Simulation summary

At the r2SCAN meta-GGA level, RbGd(SeO4)2 (C2/m) shows an electron effective mass mn* (density of states) of 0.44 m0, an effective density of states in the conduction band at 300 K of 7.2e+18 per cm³, a separation between the lowest conduction band and the next one of the same spin of 1.15 eV, a separation between the spin-up and spin-down conduction band minima of 0.10 eV, an effective mass of holes of 7.5 m0 and a DOS effective mass m*_DOS (holes) of 11 m0.

According to r2SCAN+rVV10, Bi3SeCl7 (P3m1) has an electron effective mass mn* (density of states) of 0.85 m0, an effective density of states in the conduction band at 300 K of 2e+19 per cm³, an E_CB2 − E_CB1 of 0.55 eV, an effective mass of holes of 5.0 m0, a DOS effective mass m*_DOS (holes) of 7.6 m0 and an effective valence band density of states (300 K) of 5.2e+20 per cm³.

At the r2SCAN+rVV10 level, InGa4I5 (indium gallium iodide) (Immm) shows an electron effective mass mn* (density of states) of 0.48 m0, an effective density of states in the conduction band at 300 K of 8.3e+18 per cm³, an E_CB2 − E_CB1 of 0.38 eV, an effective mass of holes of 0.31 m0, a DOS effective mass m*_DOS (holes) of 0.53 m0 and an effective valence band density of states (300 K) of 9.6e+18 per cm³.

According to r2SCAN meta-GGA, Fr2GeTe3O12 (R-3m) has an electron effective mass mn* (density of states) of 0.26 m0, an effective density of states in the conduction band at 300 K of 3.3e+18 per cm³, an E_CB2 − E_CB1 of 4.43 eV, an effective mass of holes of 2.9 m0, a DOS effective mass m*_DOS (holes) of 7.4 m0 and an effective valence band density of states (300 K) of 5.1e+20 per cm³.